Calculated properties

* Sn2Sc6P (P-62m): DFT-r2SCAN average interband ε₂ between 800 and 2500 nm 25